Computed values

| crystal | symmetry | system | theory | lifetime of electrons at 2 eV by G0W0 from PBEsol [fs] | inelastic mean free path of electrons at 2 eV by G0W0 from PBEsol [nm] | lifetime of holes at 2 eV by G0W0 from PBEsol [fs] | inelastic mean free path of holes at 2 eV by G0W0 from PBEsol [nm] | inelastic mean free path of electrons at 5 eV by G0W0 from PBEsol [nm] |
|---|---|---|---|---|---|---|---|---|
| PdZnIn | Cmcm | start: PBEsol | G0W0@PBEsol | 14.5 | 15.0 | 12.0 | 4.7 | 3.4 |